crystal; space group; theory; remark; magnetic moment [μB per atom]
Ra2BaPoO6; R-3; DFT-HSE06; -; 0.00
Sm2VO4(PO4); Pc; DFT-r2SCAN; 4f moments left out; 0.00
Mg3Ag12Cd3Al2; R32; DFT-PBEsol; -; 0.00
ZnSiAs2; Pna2_1; DFT-r2SCAN; -; 0.00
RbPdAuCl4; P21/c; r2SCAN+rVV10; -; 0.00
VNi3; P6_3/mmc; DFT-r2SCAN; -; 0.03
CsCdSb; P2_13; r2SCAN+rVV10; -; 0.00
Cs5Hg6Sn5F29; P2/m; DFT-r2SCAN; -; 0.00
LaGaSi; I4_1md; DFT-r2SCAN; -; 0.00
NaSbP2S6; R3; r2SCANh; -; 0.00
MnTcSb2O6; R3; DFT-r2SCAN; the magnetic order is undecided; 0.20
AgBiSnS3; Cmc2_1; DFT-r2SCAN; -; 0.00
CsInW2O8; P-3; DFT-r2SCAN; -; 0.00
Bi2OS2; P4/nmm; optB86b-vdW; -; 0.00
Sr4Mg3Hg; Im-3m; DFT-r2SCAN; -; 0.00
KCoO2; R-3m; r2SCAN+U; -; 0.00
RbAu; Pm-3n; DFT-PBE; -; 0.00
AgSbS2; Fdd2; r2SCAN+rVV10; -; 0.00
CoVO4; I4/mmm; r2SCAN+U; -; 0.00
LiScZn4; Pmmm; r2SCAN+rVV10; -; 0.00
Ba6Fe2O9; Cmmm; r2SCAN+U; -; 0.00
EuCdSi; P63mc; DFT-r2SCAN; -; 2.33
KMn2CuSb2; I4_1md; DFT-r2SCAN; -; 0.00
ThOs2B2; Fddd; DFT-r2SCAN; -; 0.00
BiC6F3; P-1; r2SCAN+rVV10; -; 0.00
MnAsO4·H2O; C2/c; r2SCAN+U+rVV10; -; 0.00
Ti3Mo2Si3N; P6_3/mcm; DFT-r2SCAN; -; 0.00
ZrTiN2Cl2; P21/m; r2SCAN+rVV10; -; 0.00
RbIn2SbO6; P1; DFT-r2SCAN; -; 0.00
KNiCl3; Pm-3m; r2SCAN+U; -; 0.00
KGaGeAs2; P6_3mc; DFT-r2SCAN; -; 0.00
cooperite (PtS); -; r2SCAN+rVV10; -; 0.00